First-principles data

MACE-MPA-0 (machine-learned potential) gives Fe2MnNi9 (space group P-3m1, #164) a cell volume V of 134.9 Å³, a number of formula units Z of 1 and a volume per atom of 11.24 Å³.

DFT (PBEsol) predicts that Al2AsGaInP2Sb (space group Cm, #8) has a unit cell volume (16 atoms) of 386.1 Å³ and a volume per atom of 24.13 Å³.

DFT (r2SCAN) gives Mo5C2 (space group C2/c) a unit cell volume of 362.6 Å³ and a number of formula units Z of 4.

DFT (r2SCAN) predicts that YScAl4 (space group F-43m) has a unit cell volume of 458.6 Å³ and a number of formula units Z of 4.